First-principles data

With PBEsol, we obtain for wurtzite BeO (No. 186) (-2% biaxial strain parallel to (10-10)) a frequency of the lowest Γ-point optical mode (negative values denote imaginary frequencies) of 322.6 1/cm, a lattice thermal conductivity at room temperature, averaged over x, y and z of 413.8 W/mK, a κ_L (⊥ c, 300 K) of 407.9 W/mK, a lattice contribution to the c-axis thermal conductivity at room temperature of 425.6 W/mK and an isotopically pure lattice thermal conductivity κ_pure at room temperature, averaged over x, y and z of 421.9 W/mK. Experiment gives unstrained BeO (alpha, P63mc) a thermal conductivity of 2.72 W/(cm K), or 272 W/(m K) (300 K). Experiment gives unstrained BeO (bromellite, P63mc) a thermal conductivity of 370 W/(m K) (in the basal plane).
With r2SCAN+rVV10 with HSE06 band edges, we obtain for I-42m Cu2ZnGeSe4(101) on Cmcm TlI(010) a valence band discontinuity ΔE_v (positive if higher in Cu2ZnGeSe4) of 0.79 eV.
With r2SCAN+rVV10, we obtain for C20H16Cl6N4O4 (No. 2) a N 2p electron count per atom (filled states) of 3.1, a centroid of the occupied N 2p PDOS (E_VBM = 0) of -5.75 eV, a Cl 3p electron count per atom (filled states) of 5.1 and a centroid of the occupied Cl 3p PDOS (E_VBM = 0) of -3.71 eV.
With r2SCAN, we obtain for TbSF (No. 129) a conduction-band Fröhlich electron–phonon coupling constant of 1.40, a conduction-band polaron binding energy of 62 meV, an electron polaron effective mass of 0.50 m0, a hole polaron coupling constant (Froehlich alpha) of 1.92, an E_b (hole polaron) of 86 meV and a polaron-renormalised hole mass of 1.1 m0.
Calculations on tungsten(110) [Im-3m]/Co2FeAl(110) [Fm-3m] with r2SCAN+rVV10 yield an interfacial work of separation of 5.37 J/m2, a shortest nearest-neighbor distance across the interface of 2.49 Å and a Φ(W) − Φ(Co2FeAl) of -0.0694 eV.
With r2SCAN, we obtain for LaRh2GeSi (I4mm) an unscreened Drude ħω_p of 4.03 eV, a minimum unscreened plasma energy over polarizations of 3.31 eV, a first (lowest) plasmon energy of 14.36 eV, a solar absorptivity of the opaque material of 47 %, a visible light transmittance of a 10 nm film of 33 % and a width of the hyperbolic region of 0.00 eV.
Calculations on Pd7InAs2 (No. 139) with r2SCAN yield an EFG V_zz (In) of -1.43 ×10²¹ V/m², an In-site field-gradient asymmetry parameter of 0.00, an absolute value of the nuclear quadrupole coupling constant of indium of 26.6 MHz, a frequency of the uppermost In NQR line of 4.44 MHz, an EFG V_zz (As) of -1.81 ×10²¹ V/m² and an As-site field-gradient asymmetry parameter of 0.00.
With r2SCAN, we obtain for the (111) surface of LaOs2B2 (Fddd) (ending in La over B) a mean of the two principal surface stresses (tension positive) of 2.1 N/m.
With HSE06, we obtain for Cs3Cu2MnCl8 (No. 11) a calculated E_g (one spin channel) of 5.13 eV.
With r2SCAN, we obtain for Pd6AgZn5 (No. 71) an optical reflectivity R at 450 nm of 51 %, an optical reflectivity R at 550 nm of 56 %, an optical reflectivity R at 633 nm of 61 % and an optical reflectivity R at 650 nm of 62 %.
Calculations on C2/c Ta2O5(100) on P63mc MoN(11-20) with r2SCAN+rVV10 (remark: this method missed its lab check) yield a high-frequency relative permittivity ε_∞ of the film normal to the interface of 5.12.
Calculations on La2Ni4Ga3Ge (No. 115) with r2SCAN yield a product of resistivity and electron mean free path along the least favourable axis of 28.0 ×10⁻¹⁶ Ω m².
With r2SCAN+rVV10, we obtain for Ba3Mg2P4 (No. 12) a shear modulus μ of 31.7 GPa, a Young's modulus of 78.2 GPa, a Poisson coefficient of 0.23, a ρ of 3.97 g/cc, a bulk modulus of 48.7 GPa and a universal anisotropy of 0.27.
Calculations on TaNb2Mo3 (No. 123) with r2SCAN yield an imaginary dielectric function ε_2 (interband only) at 3 eV of 21 and an imaginary dielectric function ε_2 (interband only) at 5 eV of 19.
With PBEsol with spin–orbit coupling, we obtain for ZrTi3Sb2P2 (No. 156) a phonon cutoff energy of 51 meV.
With PBEsol with spin–orbit coupling, we obtain for Li2AgPb (No. 216) a temperature coefficient of resistivity at room temperature of 0.36 % per K, a ρ(77 K) of 3.2 micro-ohm cm, a lowest 8 nm nanowire resistivity among the three axes at room temperature of 31 micro-ohm cm, an electronic mean free path λ at room temperature weighted by contribution to the current of 8.8 nm, a τ_Drude (300 K) of 9.3 fs and a κ_e (Wiedemann–Franz, 300 K) of 45 W/mK.
With PBE0-1/3, we obtain for Fr2K2OI2 (No. 139) a calculated minimum vertical band gap of 3.663 eV.
Calculations on orthorhombic LaYO3 (Pnma) with r2SCAN yield a cell volume per atom of 15.3 Å³/atom.
With r2SCAN, we obtain for YTaRu2 (Fm-3m) an unscreened plasma frequency of 2.62 eV, a √⟨v_F²⟩ of 5.60 ×10⁵ m/s and a product of resistivity and mean free path of 42.0 ×10⁻¹⁶ Ω m².
With HSE06, we obtain for RaZnH4 (No. 62) a calculated band-gap energy of 4.22 eV.
With r2SCAN with HSE06 band edges, we obtain for Zr_Sc in Sr2ScGaS5 (No. 36) (at the defect's most favorable μ limit) (remark: further charges may be stable) a defect formation energy at the valence band maximum (q = +1) of -1.99 eV and a defect formation energy at the valence band maximum (q = 0) of 0.28 eV.
Calculations on a-Ta2O5-HfO2-GeO2-SiO2 (molar ratio 44.9:24.6:15.9:14.5) with r2SCAN+rVV10 (remark: a learned potential made the glass) yield a harmonic specific heat at 100 K of 0.135 J g⁻¹ K⁻¹, a harmonic specific heat at 150 K of 0.198 J g⁻¹ K⁻¹, a harmonic specific heat at 200 K of 0.247 J g⁻¹ K⁻¹, a harmonic specific heat at 250 K of 0.284 J g⁻¹ K⁻¹, a harmonic specific heat at room temperature of 0.314 J g⁻¹ K⁻¹ and a harmonic specific heat at 400 K of 0.353 J g⁻¹ K⁻¹.
Calculations on conduction-band electrons in Ba2(C3O3N3)(OCN) (No. 2) with r2SCAN with spin–orbit coupling yield an absolute Seebeck coefficient S(T = 600 K) at doping level N = 1e+18 cm⁻³ of -684 uV/K, an absolute Seebeck coefficient S(T = 600 K) at doping level N = 1e+19 cm⁻³ of -486 uV/K, an absolute Seebeck coefficient S(T = 600 K) at doping level N = 1e+20 cm⁻³ of -288 uV/K and an absolute Seebeck coefficient S(T = 600 K) at doping level N = 1e+21 cm⁻³ of -93 uV/K.
With r2SCAN with spin–orbit coupling, we obtain for Ba2ZnZrS5 (No. 36) a spin splitting of the valence band of 0.00 meV and a conduction-band spin splitting of 0.00 meV.
With r2SCAN, we obtain for Ca2NiAl4Si2 (No. 139) a NN Ni–Al separation of 2.44 Å, a NN Al–Si separation of 2.66 Å and a NN Ca–Si separation of 3.00 Å.
Calculations on cubic double perovskite Ba2ZnWO6 (at T = 300 K) with r2SCAN yield a phonon thermal conductivity (κ_ph) of 4.5 W/mK, a lattice thermal conductivity without isotope scattering of 4.6 W/mK, a phonon thermal conductivity for a grain size of 100 nm of 3.6 W/mK, a lattice thermal diffusivity α_L of 1.8 mm²/s, a volumetric specific heat at constant volume of 2.53 MJ/(m³ K) and a heat-capacity-weighted anharmonic linewidth (% of frequency) of 2.2.
With r2SCAN, we obtain for La2ScSi2 (P4/mbm) (remark: the magnetic order is undecided) a largest site-resolved magnetic moment of 0.15 μB, a net magnetization of 0.04 T, an absolute DOS spin polarization at E_F of 10 % and an energy by which FM order is favored over the best competing order of 3 meV per magnetic atom.
Calculations on a zirconium(0001) [P63/mmc] contact to AgYTe2(100) [P-421m] with r2SCAN+rVV10 with HSE06 band edges (remark: this method failed a lab check: a barrier's change between two metals on one substrate) yield a Schottky barrier height for electrons of 0.92 eV and a Schottky barrier height for holes of 0.51 eV.
Calculations on S_F in MgGaF5 (No. 20) (position 4a, x/a = 0.66, y/b = 0, z/c = 0) with r2SCAN with HSE06 band edges (remark: further charges may be stable) yield an E_ZPL (hole capture, initial charge -1) of 5.30 eV, a relaxation energy E_rel (hole capture, initial charge -1) of 1.57 eV, an average phonon energy for hole capture in charge state -1 of 51 meV, a lower bound on the HR factor for hole capture at charge -1 of 30.5, a classical activation energy for non-radiative capture of a hole by the defect with charge -1 of 2.21 eV and a peak emission energy E_em for hole capture at charge -1 (if radiative) of 3.73 eV.
With r2SCAN, we obtain for Ca3Mg9Ag2 (No. 71) a ΔH_f of -0.07 eV/atom.
With r2SCAN+rVV10, we obtain for Im-3m Mo(110) on P42/nmc ZrO2(001), fit 3 a shortest nearest-neighbor distance across the interface of 2.11 Å and an interfacial dipole of 0.0337 eV.
Calculations on a (1 1 4)-oriented surface of Ti3Be2Si3 (No. 63) with r2SCAN yield a surface energy of 2.02 J/m2.